r²SCAN+rVV10 run on orthorhombic Cr₂Pt₂AgAu₃ (Fmmm, No. 69) (remark: another spin order may be lower) finished: total spin moment = 8.3 μB per formula unit
DFT (r2SCAN) run on trigonal Li₂SrMgP₂ (P3m1, No. 156) finished: total spin moment = 0.00 μB per formula unit
DFT-PBEsol run on rhombohedral ScFeO₃ (R3̄c, No. 167) (remark: another spin order may be lower) finished: total spin moment = 1.0 μB per formula unit
hybrid DFT (HSE06) run on cubic CsK₂As (Fm3̄m, No. 225) finished: total spin moment = 0.00 μB per formula unit
DFT-PBEsol run on tetragonal Y₂Mn₃FeSi₄ (P4̄m2, No. 115) finished: total spin moment = 6.03 μB per formula unit
DFT (r2SCAN) run on BaRuF6 (R-3m) finished: total spin moment = 0.00 μB per formula unit
DFT (LDA) run on orthorhombic HfO₂ (Pmn2₁, No. 31) finished: total spin moment = 0.00 μB per formula unit
r²SCAN+D4 run on monoclinic HgCN₂ (P2₁/c, No. 14) finished: total spin moment = 0.00 μB per formula unit
HSE06+D3 run on orthorhombic Na₂ZnS₂ (Ibam, No. 72) finished: total spin moment = 0.00 μB per formula unit
r²SCAN+rVV10 run on monoclinic Rb₂Li₄O₃ (C2/m, No. 12) finished: total spin moment = 0.00 μB per formula unit
DFT-PBEsol run on cubic CoRu₂Sb (Fm3̄m, No. 225) (remark: another spin order may be lower) finished: total spin moment = 2.69 μB per formula unit
DFT (r2SCAN) run on rhombohedral PbSnSe₂ (R3̄m, No. 166) finished: total spin moment = 0.00 μB per formula unit
DFT (r2SCAN) run on orthorhombic NiHf₃S₆ (Pnma, No. 62) finished: total spin moment = 0.00 μB per formula unit
hybrid DFT (HSE06) run on PbBiO2Cl (Cmcm) finished: total spin moment = 0.00 μB per formula unit
r²SCAN+rVV10 run on tetragonal NbICl₄ (I4, No. 79) finished: total spin moment = 0.00 μB per formula unit
r²SCAN+rVV10 run on orthorhombic LiBaYTe₃ (Cmcm, No. 63) finished: total spin moment = 0.00 μB per formula unit
DFT (LDA) run on tetragonal CrFe₂Ru (I4/mmm, No. 139) finished: total spin moment = 0.49 μB per formula unit
DFT (r2SCAN) run on tetragonal Y₂Sc₃S₂ (I4/mmm, No. 139) finished: total spin moment = 0.00 μB per formula unit
DFT (r2SCAN) run on orthorhombic WGaSi (P222, No. 16) finished: total spin moment = 0.00 μB per formula unit
DFT (r2SCAN) run on orthorhombic Ca₂(BO₃)F (Pnma, No. 62) finished: total spin moment = 0.00 μB per formula unit
BLYP run on CuSiO₃·H₂O dioptase (remark: in its own antiferromagnetic order) finished: total spin moment = 0.00 μB per formula unit
DFT (r2SCAN) run on K2Ti4O9 (C2/m) finished: total spin moment = 0.00 μB per formula unit
DFT-PBEsol run on cubic Rb₂CdNiF₆ (Fm3̄m, No. 225) (remark: not the ground state) finished: total spin moment = 2.0 μB per formula unit
DFT (r2SCAN) run on tetragonal TlLa₄Se₃ (I4/mmm, No. 139) finished: total spin moment = 0.00 μB per formula unit